DFT-r2SCAN gives CrMoPt2Ni12 (Cmmm) (+1.5% shear strain between [001] and [010]) (remark: doubtful: the run may have ended in a false, metastable or unconverged electronic or spin state) a magnetic moment of 0.41 μB/atom.